Computed values

CaAlNi4 (F-43m) by DFT (PBEsol) → volume of the unit cell 316.3 Å³, number of formula units Z 4